Simulation summary

[r2SCAN] SrLaFe2O6 [Fm-3m] (remark: doubtful: the cell and its end members may not have kept one structure): energy of mixing from SrFeO3 and LaFeO3 in the Pm-3m structure = -45.14 meV/atom